DFT results

| compound | space group | case | method | result |
|---|---|---|---|---|
| γ-Sr2GeSe4 | - | - | r2SCAN+rVV10 | me* (DOS) 0.46 m_0; conduction band effective density of states Nc at 300 K 7.9e+18 cm⁻³; CB1–CB2 separation 0.69 eV; effective mass of holes 1.5 m_0; hole density-of-states effective mass 2.3 m_0; effective DOS Nv (T = 300 K) 8.6e+19 cm⁻³ |
| monoclinic CuSeS3 | P21, monoclinic | - | r2SCAN+rVV10 | mass density 3.78 g cm⁻³; energy above the convex hull of competing phases 44 meV/atom; E_coh 3.30 eV per atom; total DOS at the Fermi energy 0.25 per eV per atom |
| LSO (Lu2SiO5) | - | - | r²SCAN | specific heat c at T = 300 K 0.317 J/g·K |
| trigonal AgLa3O5 | P3m1, trigonal | - | r²SCAN | calculated bandgap 0.00 eV |
| tetragonal VMg30BiO32 | P4/mmm, tetragonal | - | r2SCAN+U | principal component of the electric field gradient at the bismuth site -165 ×10²¹ V/m²; EFG asymmetry (Bi) 0.00; Bi quadrupolar coupling constant CQ (absolute value) 1681 MHz; highest zero-field quadrupole resonance frequency of the Bi nuclei 280 MHz; principal component of the electric field gradient at the vanadium site 1.54 ×10²¹ V/m²; EFG asymmetry (V) 0.00 |
| tetragonal Zn3RuHf4 | P4/mmm, tetragonal | - | r²SCAN | Hf–Ru nearest-neighbor distance 2.80 angstrom; Hf–Zn nearest-neighbor distance 2.83 angstrom |
| monoclinic NpLa2Cs3Se6 | C2/m, monoclinic | - | r2SCAN+rVV10 | formation energy -2.00 eV per atom |
| monoclinic ordered Cu2Ga0.5Al0.5 | C2/m, monoclinic | - | r²SCAN | absorptive part of the interband relative permittivity at 0.5 eV 41; absorptive part of the interband relative permittivity at 0.75 eV 34; absorptive part of the interband relative permittivity at 1 eV 21; absorptive part of the interband relative permittivity at 1.25 eV 15; absorptive part of the interband relative permittivity at 1.5 eV 13; absorptive part of the interband relative permittivity at 2 eV 14 |
| triclinic VLi5O4 | P-1, triclinic | - | HSE06 | largest absolute integrated magnetization in any V atomic sphere 1.53 μ_B |
| tetragonal InO | I4/mmm, tetragonal | electron carriers | HSE06 + SOC | Seebeck coefficient at 900 K and a carrier concentration of 1e+18 cm⁻³ -428 μV/K; Seebeck coefficient at 900 K and a carrier concentration of 1e+19 cm⁻³ -236 μV/K; Seebeck coefficient at 900 K and a carrier concentration of 1e+20 cm⁻³ -85 μV/K |
| orthorhombic ZnBaF4 | Cmc21, orthorhombic | (110) slab, outermost layer F, subsurface Zn | r²SCAN | calculated band gap at the surface 5.44 eV |
| tetragonal TcCs3H8 | I-42m, tetragonal | - | r²SCAN | effective mass of holes in the a–b plane 20 m_0; mh* (∥ c) 12 m_0 |
| trigonal CsTa3O12Se2 | P-3m1, trigonal | (10-12) slab, outermost layer O, subsurface O and Se, from the bulk band edges | r²SCAN | surface electron affinity χ 4.66 eV |
| rhombohedral Al2ZnCu4Sc | R-3m, rhombohedral | - | r²SCAN | N(EF) 0.44 per eV per atom |
| monoclinic Ga4Zn3Ag | C2/m, monoclinic | - | r²SCAN | formation energy 0.09 eV per atom |
| Ca2AcPaSe6 | R3 | - | r2SCAN+rVV10 | Pa–Se nearest-neighbor distance 2.78 angstrom; Ca–Se nearest-neighbor distance 2.87 angstrom; Ac–Se nearest-neighbor distance 3.03 angstrom |